Li5Tl2 [R-3m] / r²SCAN / average Bader volume per Li atom: 4.1 Å³ / average Bader volume per Tl atom: 54.6 Å³
URu4B4 [I41/acd, No. 142] / r²SCAN / average Bader volume per U atom: 17.6 Å³ / average Bader volume per Ru atom: 14.1 Å³ / average Bader volume per B atom: 7.7 Å³